Simulation summary

Within r2SCAN, AgAl2HgO4 [P-6m2, #187] is found to have a unit cell dimension a of 2.889 Å, a cell length c of 12.84 Å, a crystal density of 7.630 g cm⁻³, a nearest-neighbor distance averaged over all atoms of 2.001 Å and a mean bond length at the Al site for 6-fold coordination of 1.920 Å.

Within HSE06, AgBiBr6Li2 [C2, #5] is found to have a computed Eg of 3.6 eV.